Simulation summary

Na2Cm(CO3)(PO4) (P21/m) by DFT-r2SCAN -> volume of the unit cell (24 atoms) 337.7 Å³
InAl2As2Bi (P3m1) by PET-OMAD-S (machine-learned potential) -> volume of the unit cell (6 atoms) 162.3 Å³
SrTa3Au (Pmma) by DFT-r2SCAN -> volume of the unit cell 920.4 Å³, number of formula units Z 8
Cs2PbSnTe4 (I-42m) by r2SCAN+rVV10 -> volume of the unit cell 653.1 Å³, number of formula units Z 2
Sn₃VO₅ (P2₁/c) by r2SCAN+U+rVV10 -> volume of the unit cell 1122 Å³, number of formula units Z 8
YMoSi (P4/nmm) by RPBE -> volume of the unit cell (Z = 2) 119.0 Å³
Pd₃Zn (P6̄m2) by DFT-PBEsol -> volume of the unit cell (4 atoms) 57.03 Å³
rock-salt magnesium sulfide (Fm3̄m) by r2SCAN+rVV10 -> volume of the unit cell (Z = 4) 139.2 Å³
tetragonal strontium hafnate by DFT-PBE -> volume of the unit cell (20 atoms) 281.1 Å³, volume per atom 14.05 Å³
Hf3Zr3RuN7 (I4mm) by DFT-PBE -> volume of the unit cell 327.3 Å³, number of atoms in the cell 28
Th3Te (P4/nmm) by DFT-r2SCAN -> volume of the unit cell (16 atoms) 513.9 Å³
SnHfO₄ (P4̄2₁m) by DFT-PBE -> volume of the unit cell (Z = 2) 152.2 Å³, volume per atom 12.69 Å³